Calculated properties

r²SCAN predicts that Ca1 Gd1 Pt2 (P4/mmm) has a net magnetic moment of 0.00 μB per formula unit.
r²SCAN+U+rVV10 predicts that Cs2 F6 Mn1 O6 Ta2 Zr1 (C2/m) (remark: the magnetic order is undecided) has a net magnetic moment of 0.00 μB per formula unit.
HSEsol predicts that RuCo2Ni2Al5 (R3m) (remark: another spin order may be lower) has a net magnetic moment of 2.34 μB per formula unit.
PW91 predicts that Nb1 O4 Ti1 (P-4m2) (remark: another spin order may be lower) has a net magnetic moment of 0.89 μB per formula unit.